Calculated properties

- BaLaBiCuO5 (space group P4mm): r2SCAN shifted to the HSE06 gap long-wavelength index of refraction 2.46, ε_inf 6.03, real part of the complex refractive index at 589 nm 2.09, Δn(λ → ∞) 0.215, birefringence (λ = 589 nm) 0.335, direct absorption onset at α = 1 μm⁻¹ 1.73 eV
- TlNdTe2 (space group R-3m): r2SCAN+rVV10 shifted to the HSE06 gap long-wavelength index of refraction 2.99, ε_inf 8.96, real part of the complex refractive index at 589 nm 3.53, Δn(λ → ∞) 0.018, birefringence (λ = 589 nm) 0.016, direct absorption onset at α = 1 μm⁻¹ 2.20 eV
- ZnScInSe3 (space group Cmcm): r2SCAN+rVV10 shifted to the HSE06 gap long-wavelength index of refraction 2.96, ε_inf 8.78, real part of the complex refractive index at 589 nm 3.43, Δn(λ → ∞) 0.016, birefringence (λ = 589 nm) 0.107, direct absorption onset at α = 1 μm⁻¹ 2.14 eV
- tetragonal magnesium cobalt hydride: r2SCAN shifted to the HSE06 gap long-wavelength index of refraction 2.48, ε_inf 6.16, real part of the complex refractive index at 589 nm 2.76, Δn(λ → ∞) 0.326, birefringence (λ = 589 nm) 0.572, direct absorption onset at α = 1 μm⁻¹ 2.58 eV
- Tl2Cu2S3 (space group Pnma): r2SCAN shifted to the HSE06 gap long-wavelength index of refraction 3.42, ε_inf 11.7, real part of the complex refractive index at 589 nm 3.48, Δn(λ → ∞) 0.420, birefringence (λ = 589 nm) 1.127, direct absorption onset at α = 1 μm⁻¹ 0.90 eV
- CrVO4-type iron(III) vanadate: r2SCAN+U shifted to the HSE06 gap long-wavelength index of refraction 2.22, ε_inf 4.94, real part of the complex refractive index at 589 nm 2.33, Δn(λ → ∞) 0.079, birefringence (λ = 589 nm) 0.082, Abbe number 15
- C5H6N2 (space group P212121): r2SCAN+rVV10 shifted to the HSE06 gap long-wavelength index of refraction 1.81, ε_inf 3.28, real part of the complex refractive index at 589 nm 1.86, Δn(λ → ∞) 0.327, birefringence (λ = 589 nm) 0.374, Abbe number 21
- PoBr (space group C2/m): r2SCAN shifted to the HSE06 gap + SOC long-wavelength index of refraction 3.56, ε_inf 12.6, real part of the complex refractive index at 589 nm 3.61, Δn(λ → ∞) 1.148, birefringence (λ = 589 nm) 1.500, direct absorption onset at α = 1 μm⁻¹ 1.00 eV
- RbPb2LaBr8 (space group P2/m): r2SCAN shifted to the HSE06 gap + SOC long-wavelength index of refraction 1.98, ε_inf 3.94, real part of the complex refractive index at 589 nm 2.08, Δn(λ → ∞) 0.074, birefringence (λ = 589 nm) 0.086, Abbe number 13
- CeOS (space group P4/nmm): r2SCAN shifted to the HSE06 gap long-wavelength index of refraction 3.70, ε_inf 13.7, real part of the complex refractive index at 589 nm 3.70, Δn(λ → ∞) 0.311, birefringence (λ = 589 nm) 0.065, direct absorption onset at α = 1 μm⁻¹ 1.05 eV
- LuHI2 (space group P63/mmc): r2SCAN+rVV10 shifted to the HSE06 gap long-wavelength index of refraction 2.34, ε_inf 5.48, real part of the complex refractive index at 589 nm 2.44, Δn(λ → ∞) 0.026, birefringence (λ = 589 nm) 0.040, Abbe number 18
- C28H26Cl6N4Pt (space group P-1): r2SCAN+rVV10 shifted to the HSE06 gap long-wavelength index of refraction 1.92, ε_inf 3.68, real part of the complex refractive index at 589 nm 2.01, Δn(λ → ∞) 0.418, birefringence (λ = 589 nm) 0.505, Abbe number 12
- Ba2LaFeO5 (space group P21/c): r2SCAN+U shifted to the HSE06 gap long-wavelength index of refraction 1.95, ε_inf 3.80, real part of the complex refractive index at 589 nm 1.99, Δn(λ → ∞) 0.027, birefringence (λ = 589 nm) 0.029, Abbe number 31
- Cs2NaGdBr6 (space group Fm-3m): r2SCAN+rVV10 shifted to the HSE06 gap long-wavelength index of refraction 1.71, ε_inf 2.92, real part of the complex refractive index at 589 nm 1.74, Abbe number 41, direct absorption onset at α = 1 μm⁻¹ 5.33 eV, calculated offset of the absorption onset above the band gap 0.07 eV
- Li2La3CmSb2O12 (space group P1): r2SCAN shifted to the HSE06 gap long-wavelength index of refraction 1.97, ε_inf 3.87, real part of the complex refractive index at 589 nm 2.00, Δn(λ → ∞) 0.027, birefringence (λ = 589 nm) 0.028, Abbe number 48
- C11H11NO4 (space group P-1): r2SCAN+rVV10 shifted to the HSE06 gap long-wavelength index of refraction 1.87, ε_inf 3.52, real part of the complex refractive index at 589 nm 1.97, Δn(λ → ∞) 0.573, birefringence (λ = 589 nm) 0.692, Abbe number 10